At the HSE06 level, Mg6SeS5 (C2/m) shows a unit cell volume of 432.0 Å³, a number of atoms in the cell of 24 and a volume per atom of 18.00 Å³.
According to r2SCAN, cubic Laves phase Co2Ta has a unit cell volume (24 atoms) of 307.9 Å³.
At the r2SCAN level, FeScB2 (Pnma) shows a unit cell volume (16 atoms) of 162.9 Å³.
According to r2SCAN, InAcSi (P-6m2) has a unit cell volume of 83.10 Å³ and a number of formula units Z of 1.
According to r2SCAN, Ta11RuN12 (R32) has a unit cell volume (hexagonal axes) of 774.0 Å³ and a number of formula units Z of 3.
According to PBEsol, V2Hf2SiGe (Cmmm) has a unit cell volume of 380.0 Å³, a number of atoms in the cell of 24 and a volume per atom of 15.83 Å³.
At the r2SCAN+D3(BJ)-ATM level, NaHF2 (Pnnm) shows a unit cell volume of 85.90 Å³ and a number of formula units Z of 2.
According to r2SCAN+D3(BJ), Sn2S3Te (Pmn21) has a unit cell volume of 310.5 Å³ and a number of atoms in the cell of 12.
At the r2SCAN level, ruthenium shows a unit cell volume (2 atoms) of 26.98 Å³.
According to HSE06, Sn2Ti3Zr3Si (P-62m) has a unit cell volume of 177.1 Å³ and a number of atoms in the cell of 9.
At the r2SCAN level, Zn5In2O8 (I-4m2) shows a unit cell volume of 404.0 Å³, a number of atoms in the cell of 30 and a volume per atom of 13.47 Å³.
According to PBEsol, GaZn2Cu4Mg (P4/mmm) has a unit cell volume (Z = 1) of 104.2 Å³.
At the r2SCANh level, Föppl-structure lithium peroxide shows a unit cell volume (Z = 2) of 63.12 Å³.
At the r2SCAN level, In2Li3 (R-3m) shows a unit cell volume (hexagonal axes, Z = 3) of 282.3 Å³.
At the r2SCAN level, AuSrBa2 (P4/mmm) shows a unit cell volume (Z = 1) of 181.8 Å³ and a volume per atom of 45.46 Å³.
According to r2SCAN, HfCuSi2 (P4/nmm) has a unit cell volume (Z = 2) of 120.6 Å³ and a volume per atom of 15.07 Å³.